Q: What does HSE06+D3 give for ZrPo<sub>3</sub>Cl<sub>6</sub> [P2, #3]?
A: The net magnetic moment is 0.00 μB/formula unit.

Task: estimate the r²SCAN+D3 result for the barium nickel fluoride BaNiF<sub>4</sub> [Cmc2<sub>1</sub>, #36] (remark: in its own antiferromagnetic order).
Answer: total spin moment 0.00 μB per formula unit

Q: What does r2SCAN meta-GGA give for the thulium manganese oxide TmMnO<sub>3</sub> [Pnma, #62] (remark: 4f moments left out)?
A: The magnetic moment is 0.00 μB per formula unit.

Task: estimate the r2SCAN meta-GGA result for the Lu-Ni-Pb compound LuNiPb [P-62m, #189].
Answer: net magnetic moment 0.00 μB/formula unit

Q: What does r²SCAN+rVV10 give for LaTm4OsTe4 [Cm] (remark: 4f moments left out; the magnetic order is undecided)?
A: The net magnetic moment is 0.92 μB/formula unit.

Q: What does r²SCAN+rVV10 give for the calcium yttrium silicide Ca<sub>2</sub>YSi<sub>5</sub> [Amm2, #38]?
A: The magnetic moment is 0.00 μB/formula unit.

Task: estimate the N12 result for the tantalum chromium aluminum carbide TaCrAlC [P-6m2, #187].
Answer: magnetic moment 0.42 μB/formula unit

Q: What does r²SCAN+rVV10 give for the potassium tungsten molybdenum selenide K<sub>2</sub>W<sub>3</sub>Mo<sub>3</sub>Se<sub>6</sub> [P-6, #174]?
A: The total magnetic moment is 0.00 μB per formula unit.